| crystal | symmetry | theory | density of states at the Fermi level [per eV per atom] |
|---|---|---|---|
| LaNi2Rh | R-3m | DFT (r2SCAN) | 0.70 |
| HfCuZnSn | No. 47 | DFT (r2SCAN) | 0.30 |
| MnPtAuZn | I-4m2 | DFT (r2SCAN) | 0.24 |
| YPd | Pm-3m | DFT (r2SCAN) | 0.56 |
| BaRhZnGa$_2$ | No. 123 | DFT (r2SCAN) | 0.65 |
| Nb5Ge3B | P63/mcm | DFT (r2SCAN) | 0.49 |
| Ag3Zn2 | C2/c | DFT (r2SCAN) | 0.26 |
| Zr$_3$IrS | No. 63 | DFT (r2SCAN) | 0.39 |
| MnAu$_{14}$Zn | No. 38 | DFT (r2SCAN) | 0.31 |
| CaGe | No. 63 | DFT (r2SCAN) | 0.34 |
| Cr$_2$VO$_6$ | No. 60 | r²SCAN+U | 0.076 |
| SrEuTl2 | P4/mmm | DFT (r2SCAN) | 0.60 |